Computed values

| formula | space group | functional | net magnetization [Bohr magnetons per atom] |
|---|---|---|---|
| CsVTe2 | I-4m2 | PBE | 0.50 |